Compound	Space group	Functional	Number of interstitial electrons per formula unit
Ba5Pd2Bi	I4/mcm	r²SCAN	0.06